Calculated properties

Q: What does PBEsol give for TiCo3Al5 in Imm2?
A: The electronic DOS in a window of about ±0.2 eV centered on the Fermi energy is 0.619 states/eV per atom.

Task: estimate the optB88-vdW result for Ca2FeCo3Si2P2 in C2, no. 5 (+2.4% (001) biaxial strain).
Answer: electronic DOS in a window of about ±0.2 eV centered on the Fermi energy 0.517 states/eV per atom, energy difference ΔE with respect to the unstrained lattice 11.28 meV per atom and mean biaxial stress (tension positive) 4.683 GPa